Simulation summary

AgFeO4 (P-1) / r2SCAN+U / average phonon frequency of the Ag atoms: 158 cm⁻¹ / average phonon frequency of the Fe atoms: 279 cm⁻¹ / average phonon frequency of the O atoms: 405 cm⁻¹